Calculations on NdHo₃S₆ in P2₁/m, No. 11 with r2SCAN yield a constant-volume heat capacity (Cv, 50 K) of 66 J/(mol K), a constant-volume heat capacity (Cv, 100 K) of 145 J/(mol K), a constant-volume heat capacity (Cv, 200 K) of 212 J/(mol K), a constant-volume heat capacity (Cv, 298 K) of 231 J/(mol K), a constant-volume heat capacity (Cv, 600 K) of 245 J/(mol K) and a constant-volume heat capacity (Cv, 1000 K) of 248 J/(mol K). Measurements on Au (fcc, Fm-3m) find a heat capacity of 25.4 J/(mol K). With a learned potential, harmonic, at constant volume, on a structure that the potential relaxed and DFT didn't, we obtain for gold (Au) in P3̄c1, No. 165 a constant-volume heat capacity CV at 298 K (MLIP, harmonic approximation) of 24.4 J/(mol K). Calculations on GdZnGe in P63/mmc with r2SCAN yield an energy above the convex hull of 0.0 meV per atom, a cohesive energy (E_coh) of 3.87 eV per atom, a density of states at the Fermi level of 0.19 per eV per atom, an unrenormalized Sommerfeld coefficient γ0 of 1.38 mJ/(mol K²) and a mass density of 7.94 g cm⁻³. Calculations on Y₃Ni₂Cu₄ in C2/m, No. 12 with r2SCAN yield an energy above the convex hull of 26 meV per atom, a cohesive energy (E_coh) of 4.40 eV per atom, a density of states at the Fermi level of 0.69 per eV per atom, an unrenormalized Sommerfeld coefficient γ0 of 14.67 mJ/(mol K²) and a mass density of 6.63 g cm⁻³.